Simulation summary

NaCrSnF$_{6}$ (P$\bar{3}$1c, no. 163) by r2SCAN+U => conventional cell volume (18 atoms) 259.4 Å³, volume per atom 14.41 Å³